Crystal & Symmetry & Case & Functional & Remark & (4+/3+) defect level above the top of the valence band [eV] & (4+/3+) defect level below the bottom of the conduction band [eV] & (3+/2+) defect level above the top of the valence band [eV] & (3+/2+) defect level below the bottom of the conduction band [eV] & (2+/0) defect level above the top of the valence band [eV] & (2+/0) defect level below the bottom of the conduction band [eV] \\
\hline
MoO$_3$ & P6$_3$/m, hexagonal & $\mathrm{S_{O}}$, 6h site at (0.01, 0.28, 0.25) & HSE06 & further charges may be stable & 1.79 & 2.53 & 2.11 & 2.22 & 2.12 & 2.20 \\